Simulation summary

crystal & space group & functional & formation energy from the elements [eV atom⁻¹] \\
\hline
Cs2SrSnI6 & Pmn21 & DFT (r2SCAN) & -1.47 \\